Calculated properties

[r2SCAN+rVV10] ZrRbS2F (space group P21/m): energy above the convex hull = 0.0 meV per atom, crystal binding energy relative to isolated atoms = 5.16 eV/atom, density = 3.54 g/cm³